KDy2NiO5 (C2/m) was studied in DFT-r2SCAN, where its volume of the conventional unit cell (36 atoms) equals 466.9 Å³.

Within DFT-r2SCAN, Ca8Zn2Zr3O16 (C2/m) is found to have a conventional cell volume of 795.2 Å³, a number of formula units Z of 2 and a volume per atom of 13.71 Å³.

Within DFT-r2SCAN, Pt2AuAl (Pmma) is found to have a cell volume V (48 atoms) of 736.8 Å³.

Within DFT-r2SCAN, Ti4Ag2SiC2 (P63/mmc) is found to have a volume of the conventional unit cell (Z = 2) of 251.1 Å³.

Within PET-OMAD-S (machine-learned potential), Ga2PN (P-4m2) is found to have a unit-cell volume (4 atoms) of 61.41 Å³ and a volume per atom of 15.35 Å³.

Zr2NiGa (P4/mmm) was studied in DFT-PBEsol, where its cell volume (Z = 1) equals 67.71 Å³.

SnSi3 (P3m1) was studied in RPBE, where its conventional cell volume (4 atoms) equals 97.96 Å³.

RbLi2AlF6 (R-3c) was studied in DFT-r2SCAN, where its conventional cell volume (hexagonal axes) equals 829.8 Å³ and its number of formula units Z equals 6.

IrMo7 (Fm-3m) was studied in DFT-r2SCAN, where its cell volume V (Z = 4) equals 498.5 Å³.

In3GaSn4 (Cmmm) was studied in DFT-PBEsol, where its volume of the unit cell equals 402.7 Å³, its number of atoms in the cell equals 16 and its volume per atom equals 25.17 Å³.

RhCu2 (C2/m) was studied in PET-OMat-S (machine-learned potential), where its volume of the conventional unit cell (12 atoms) equals 152.6 Å³.

CoNi2Al3 (P4/mmm) was studied in DFT-PBEsol, where its volume of the conventional unit cell equals 69.47 Å³ and its number of formula units Z equals 1.

Within PET-OMat-S (machine-learned potential), CsCoBr3 (Pm-3m) (remark: not the ground state) is found to have a unit cell volume (5 atoms) of 150.3 Å³ and a volume per atom of 30.05 Å³.

AlVGe (P4/nmm) was studied in DFT-HSE06, where its cell volume V (6 atoms) equals 91.65 Å³.

Within r2SCAN+rVV10, Sr2IBrF2 (P4mm) is found to have a cell volume V of 143.0 Å³, a number of formula units Z of 1 and a volume per atom of 23.84 Å³.

Ti3AlC2 (P63/mmc) was studied in DFT-PBEsol, where its volume of the unit cell (Z = 2) equals 149.1 Å³ and its volume per atom equals 12.43 Å³.